First-principles data

compound	space group	theory	remark	result
Y<sub>2</sub>AgIn	P4/mmm, no. 123	r2SCAN	-	cell volume 101.0 Å³; number of atoms in the cell 4
Sc<sub>3</sub>SbSe<sub>2</sub>	C2/c, no. 15	r2SCAN	-	cell volume 529.4 Å³; number of formula units Z 4
Cu2CdZrTe4	Aem2	LDA	-	cell volume (Z = 4) 924.5 Å³; volume per atom 28.89 Å³
TlH4F5	I41/a	r²SCAN+rVV10	-	cell volume (Z = 4) 517.2 Å³
InCuTa<sub>2</sub>O<sub>6</sub>	R32, no. 155	PBE	-	cell volume (hexagonal axes) 375.4 Å³; number of formula units Z 3
PtNi2Ga	I-4m2	HSE06	doubtful	cell volume 103.2 Å³; number of atoms in the cell 8
platinum silicide	C2/m, no. 12	PET-OMAD-S (machine-learned potential)	-	cell volume 250.1 Å³; number of atoms in the cell 16
KPrCdTe<sub>3</sub>	Cmcm, no. 63	r²SCAN+rVV10	-	cell volume 849.6 Å³; number of atoms in the cell 24
SbAsTe<sub>3</sub>	Pnma, no. 62	PET-OMAD-S+D3(BJ) (machine-learned potential)	-	cell volume (20 atoms) 555.9 Å³; volume per atom 27.80 Å³
Zr2Te	P63/mmc	PBEsol	-	cell volume (6 atoms) 141.3 Å³
YCoTe	F-43m, no. 216	r²SCAN+rVV10	-	cell volume 243.2 Å³; number of formula units Z 4; volume per atom 20.27 Å³
Cr<sub>4</sub>Ti<sub>5</sub>GeO<sub>18</sub>	P1, no. 1	r²SCANh	-	cell volume (28 atoms) 282.0 Å³
LaMnAl<sub>3</sub>	Pm-3m, no. 221	WC	-	cell volume 96.94 Å³; number of atoms in the cell 5; volume per atom 19.39 Å³
Th<sub>2</sub>O<sub>3</sub>I<sub>2</sub>	P-3m1, no. 164	r²SCAN+rVV10	-	cell volume (Z = 1) 164.2 Å³; volume per atom 23.46 Å³
InGaAl2NP3	Cm	PBEsol	-	cell volume (Z = 4) 611.8 Å³
TaAl	P4/nmm	PBEsol	-	cell volume (Z = 2) 68.02 Å³; volume per atom 17.01 Å³